Calculated properties

Sc2RhZn (No. 123) by DFT (LDA) -> E_form -0.70 eV/atom
Hf3MoZn2 (No. 65) by DFT-r2SCAN -> r2SCAN plasma frequency 2.76 eV, r2SCAN resistivity of a square wire of width 8 nm at 300 K 74.8 uOhm cm, phonon contribution to the resistivity at 77 K (Ziman formula, r2SCAN meta-GGA) 14.03 uOhm cm, Drude relaxation time at 300 K (r2SCAN) 8.0 fs, relative temperature coefficient of the electron-phonon resistivity, d(ln ρ)/dT, at 300 K 0.354 % per K, r2SCAN electrical resistivity anisotropy ratio (max/min) 1.96
ZrPtSe2Te2 (P3m1) by DFT-HSE06 (remark: doubtful: it includes the strain energy of another functional's geometry) -> E_form -0.88 eV/atom
HfZrTi2O8 (No. 111) by HSE06+BSE -> binding energy E_b of the lowest-energy direct exciton 0.483 eV, E_opt (first bright exciton) 3.546 eV, threshold energy for strong absorption (10 per micrometer) 3.405 eV, optical reflectivity at a wavelength of 589 nm 18.79 %, index of refraction n for 589 nm light 2.530
CaRhBi (No. 62) by DFT-r2SCAN -> unscreened plasma frequency 3.46 eV, RMS Fermi velocity 4.55 ×10⁵ m/s, resistivity–mean free path product (ρλ) 20.0 ×10⁻¹⁶ Ω m², plasma frequency along the direction where it is lowest 3.06 eV, largest intraband plasma frequency 3.82 eV, ρ_0λ along the best axis 16.0 ×10⁻¹⁶ Ω m²
LaFeSi (No. 187) by DFT-r2SCAN -> energy gain of noncollinear order over the lowest collinear state 0.0 meV per magnetic atom, noncollinear stabilization energy with the crystal structure held fixed 0.0 meV per magnetic atom, noncoplanar stabilization energy relative to the most stable coplanar or collinear spin configuration 0.0 meV per magnetic atom, energy gain of the lowest magnetic state found (collinear or noncollinear) over the trial's own order 47.4 meV per magnetic atom, net magnetic moment per magnetic atom with unconstrained spin directions 0.46 Bohr magnetons, μ₀M (noncollinearity allowed) 0.08 T
La2Ru (No. 12) by r2SCAN+rVV10 -> La-5d N(E_F) per eV per La atom 0.62, La-4f N(E_F) per eV per La atom 0.055, Ru-4d N(E_F) per eV per Ru atom 0.26
antifluorite dimagnesium silicide, p-type carriers by r2SCAN with spin–orbit coupling (remark: The undoped crystal's own electrons and holes change the coefficient by 10 μV/K or more up to 10¹⁹ per cm³ at 600 K and up to 10¹⁹ at 900 K, and the second set's often at heavier doping and lower temperature too. Those values, of which some even have their sign reversed, hang on the gap, and on giving electrons and holes the same relaxation time. r2SCAN usually makes a gap too narrow. HSE06 gives these bands a gap of 0.55 eV) -> Seebeck coefficient (1e+18 cm⁻³ doping, 300 K) 564 μV K⁻¹, Seebeck coefficient (1e+19 cm⁻³ doping, 300 K) 367 μV K⁻¹, Seebeck coefficient (1e+20 cm⁻³ doping, 300 K) 179 μV K⁻¹, Seebeck coefficient (1e+21 cm⁻³ doping, 300 K) 48 μV K⁻¹
Np2N3 (Ia-3) by DFT-r2SCAN -> n(Np 6d) per atom summed over filled states 1.7, barycentre of the filled part of the Np 6d band referenced to the Fermi energy -3.69 eV, n(Np 5f) per atom summed over filled states 3.8, barycentre of the filled part of the Np 5f band referenced to the Fermi energy -1.37 eV, n(N 2p) per atom summed over filled states 3.7, barycentre of the filled part of the N 2p band referenced to the Fermi energy -3.22 eV
Ge2CdBi2 (I4/mmm), on the lattice of Sn2CdBi2 by DFT (LDA) -> DOS within ~0.2 eV of E_F 0.523 states/eV per atom
MnFe5Pt6 (No. 65) by DFT-r2SCAN -> net spin moment 0.00 μB/atom
Ag2InGaS4 (No. 82), (102) slab, S-terminated, with Ag2InGaS3 beneath, from the bulk band edges by DFT-HSE06 -> E_vac − E_CBM 4.63 eV
Sc2GeTe4 (No. 12) by HSE06 with spin–orbit coupling -> intrinsic conductivity per relaxation time σ/τ at 300 K along the least conductive axis 4.2e-06 ×10¹⁸ per Ω m s, intrinsic conductivity per relaxation time σ/τ at 600 K along the least conductive axis 0.010 ×10¹⁸ per Ω m s, intrinsic conductivity per relaxation time σ/τ at 900 K along the least conductive axis 0.16 ×10¹⁸ per Ω m s
Ti5Ni4In (No. 83) by DFT-r2SCAN -> G-modulus 51.1 GPa, Young's modulus (Y) 138 GPa, Poisson coefficient 0.35, mass density 6.73 g/cm^3, bulk modulus (K) 154 GPa, universal anisotropy factor A_U 0.24
Cd2SiAs4 (No. 62) by DFT-r2SCAN -> one-dimensional root-mean-square displacement of silicon at 0 K 5.0 pm, one-dimensional root-mean-square displacement of silicon at 300 K 9.9 pm, one-dimensional root-mean-square displacement of arsenic at 0 K 4.3 pm, one-dimensional root-mean-square displacement of arsenic at 300 K 10.3 pm, one-dimensional root-mean-square displacement of cadmium at 0 K 4.7 pm, one-dimensional root-mean-square displacement of cadmium at 300 K 13.1 pm
La6Ge2VS14 (P3) by DFT-r2SCAN -> average volume per atom 23.7 Å3/atom
NbMo2Te2Se4 (P3m1) by r2SCAN+rVV10 -> average volume per atom 23.3 Å3/atom
CsCu2BiCl6 (No. 148) by SevenNet-0 (machine-learned potential) (remark: without LO-TO splitting) -> highest phonon wavenumber at q = 0 (without LO–TO splitting) 256 1/cm
CuGaSiSe4 (No. 82) by DFT-r2SCAN -> second-order elastic constant C16 -0.4 GPa
lanthanum yttriate (No. 11) by DFT-r2SCAN (remark: without LO-TO splitting) -> highest phonon wavenumber at q = 0 (without LO–TO splitting) 600 1/cm
V4Mn3Rh (No. 123) by DFT-r2SCAN -> on-site magnetic moment m_V 1.91 Bohr magnetons, on-site magnetic moment m_Rh -0.17 Bohr magnetons
MgNiF6 (R-3) by r2SCAN+U -> α_e 6.83, hole Fröhlich coupling constant 6.55, average longitudinal optical (LO) phonon energy 62 meV
Zr3AuZn3 (No. 44) by DFT-r2SCAN -> worst-axis resistivity scaling figure of merit ρ_0 × λ 59.6 ×10⁻¹⁶ Ω m², degree of spin polarization of the current 26 %
RaAu2Cl6 (No. 71) by DFT-r2SCAN -> Debye temperature Θ_D from the average sound velocity 126.1 K